Calculated properties

Ag2PdP2O7 (C2/c), conduction-band electrons
functional: r2SCAN+SOC
Seebeck coefficient at 600 K (doping 1e+18 per cm³): -719 μV/K
Seebeck coefficient at 600 K (doping 1e+19 per cm³): -520 μV/K
Seebeck coefficient at 600 K (doping 1e+20 per cm³): -322 μV/K
Seebeck coefficient at 600 K (doping 1e+21 per cm³): -128 μV/K